First-principles data

Within HSE06, a magnesium substitutional on gallium in GaAl2P3 (Cc, no. 9) is found to have a (-/0) CTL above the VBM of 0.08 eV and a (-/0) CTL below the CBM of 2.21 eV.
Within DD-RSH-CAM, a vacant tellurium site in AgCdAlTe3 (Cm, no. 8) (site 2a: 0.5 0 0.26) is found to have a (0/2+) CTL above the VBM of 0.26 eV, a (0/2+) CTL below the CBM of 1.39 eV, a (-/0) CTL above the VBM of 1.19 eV, a (-/0) CTL below the CBM of 0.45 eV, a (2-/-) CTL above the VBM of 1.48 eV and a (2-/-) CTL below the CBM of 0.17 eV.
Within PBE0, a complex of a germanium substitutional on silicon and a germanium substitutional on silicon in beta-Si3N4 (remark: Ge_Si–Ge_Si(-4) has rearranged away from the named sites; Ge_Si–Ge_Si(-4) may not be converged; some electrons of Ge_Si–Ge_Si(-4) may be the host's own) is found to have a (4-/2-) CTL above the VBM of 5.93 eV.
Within HSE06, interstitial B in amorphous ZrO2 (mean over sites) (remark: this method failed its lab check; a learned potential made the glass; the carrier often lies away from the defect) is found to have a (2+/3+) CTL above the VBM of 4.22 eV, a (2+/3+) CTL below the CBM of 0.99 eV, a (+/2+) CTL above the VBM of 4.21 eV and a (+/2+) CTL below the CBM of 1.00 eV.
A complex of a substitutional boron dopant and an interstitial fluorine atom in diamond-cubic Ge (Fd-3m, no. 227) was studied in r²SCAN, where its (2-/0) CTL above the VBM equals 0.42 eV.
Within DD-RSH-CAM, Nb on Ti's site in Ba2TiS4 (Pnma) (remark: further charges may be stable) is found to have a (0/+) CTL above the VBM of 2.63 eV, a (0/+) CTL below the CBM of 0.95 eV, a (-/0) CTL above the VBM of 3.29 eV and a (-/0) CTL below the CBM of 0.29 eV.
Within r2SCAN with HSE06 band edges, a nitrogen substitutional on oxygen in DyMoO4Cl (C2/m, no. 12) (crystallographic position 8j, x/a = 0.2, y/b = 0.31, z/c = 0.15) (remark: 4f levels left out) is found to have a (-/0) CTL above the VBM of 1.54 eV and a (-/0) CTL below the CBM of 2.26 eV.
Within HSE06, a fluorine substitutional on sulfur in WMoSe2S2 (P-6m2, no. 187) is found to have a (0/+) CTL above the VBM of 0.37 eV and a (0/+) CTL below the CBM of 0.89 eV.
A vacant arsenic site in BaZn2(AsO4)2 (P2_1/c, no. 14) was studied in HSE06, where its (+/2+) CTL above the VBM equals 1.84 eV, its (+/2+) CTL below the CBM equals 3.35 eV, its (0/+) CTL above the VBM equals 2.46 eV, its (0/+) CTL below the CBM equals 2.73 eV, its (-/0) CTL above the VBM equals 2.86 eV and its (-/0) CTL below the CBM equals 2.33 eV.
Within r2SCAN with HSE06 band edges, a fluorine substitutional on oxygen in RbSn2(PO4)3 (R-3, no. 148) (Wyckoff position 18f (0.03, 0.83, 0.1)) is found to have a (0/+) CTL above the VBM of 4.53 eV, a (0/+) CTL below the CBM of 1.17 eV, a (-/0) CTL above the VBM of 4.54 eV and a (-/0) CTL below the CBM of 1.16 eV.
Within DD-RSH-CAM, a vacant sulfur site in sodalite-type Mg4P6N12S (remark: further charges may be stable) is found to have a (2-/-) CTL above the VBM of 6.86 eV and a (2-/-) CTL below the CBM of 0.70 eV.
Within r2SCAN with HSE06 band edges, a magnesium substitutional on gallium in Sr6Y2Ga4O15 (C2, no. 5) (crystallographic site 4c, frac. coords. [0.19, 0.07, 0.76]) is found to have a (+/2+) CTL above the VBM of 0.81 eV, a (+/2+) CTL below the CBM of 4.42 eV, a (0/+) CTL above the VBM of 0.82 eV, a (0/+) CTL below the CBM of 4.41 eV, a (-/0) CTL above the VBM of 1.04 eV and a (-/0) CTL below the CBM of 4.19 eV.
Within HSE06, an oxygen interstitial in Y6SeO12 (R-3, no. 148) is found to have a (0/+) CTL above the VBM of 0.62 eV, a (0/+) CTL below the CBM of 3.29 eV, a (2-/0) CTL above the VBM of 2.22 eV and a (2-/0) CTL below the CBM of 1.70 eV.
Interstitial H in CaAl2O(BO3)2 (R-3c) was studied in HSE06, where its (-/+) CTL above the VBM equals 4.13 eV and its (-/+) CTL below the CBM equals 2.46 eV.
Within HSE06, interstitial H in NaPr(SeO4)2 (P-1) (remark: 4f levels left out) is found to have a (-/+) CTL above the VBM of 3.48 eV and a (-/+) CTL below the CBM of 2.30 eV.
A vacant tellurium site in MgGeTe2 (R-3m, no. 166) was studied in DD-RSH-CAM (remark: further charges may be stable), where its (0/2+) CTL above the VBM equals 0.46 eV and its (0/2+) CTL below the CBM equals 0.05 eV.